DFT results

Pb2Ge5O12 [R-3] was studied in r²SCAN+rVV10, where its total magnetic moment per formula unit equals 0.00 μB.
Ca$_7$Pb$_2$Ge$_7$F$_{48}$ [#146] was studied in r²SCAN, where its total magnetic moment per formula unit equals 0.00 μB.
AuGa$_2$Cl$_8$ [#12] was studied in r²SCAN+rVV10, where its total magnetic moment per formula unit equals 0.00 μB.
Within r²SCAN, CdAlAsSe [#29] is found to have a total magnetic moment per formula unit of 0.00 μB.
Within r²SCAN+U, LiV$_2$O$_5$ [#31] is found to have a total magnetic moment per formula unit of 0.00 μB.
VFeCoAg [#47] was studied in WC (remark: doubtful; another spin order may be lower), where its total magnetic moment per formula unit equals 0.94 μB.
Within GGA-PBEsol, TbAlGeTe [#156] (remark: 4f moments left out) is found to have a total magnetic moment per formula unit of 0.00 μB.
Ba$_3$MgTe$_4$ [#62] was studied in r²SCAN, where its total magnetic moment per formula unit equals 0.00 μB.
Within vdW-DF-cx, Ca$_7$Bi$_3$O$_2$ [#65] is found to have a total magnetic moment per formula unit of 0.00 μB.
Within r²SCAN, Lu$_{16}$Zr$_{15}$TiO$_{56}$ [#8] is found to have a total magnetic moment per formula unit of 0.00 μB.
AgSb2Te4 [R-3m] was studied in r²SCAN+rVV10, where its total magnetic moment per formula unit equals 0.00 μB.
(C$_6$H$_{13}$N$_2$)(H$_2$AsO$_4$)·H$_2$O [#2] was studied in r²SCAN+rVV10, where its total magnetic moment per formula unit equals 0.00 μB.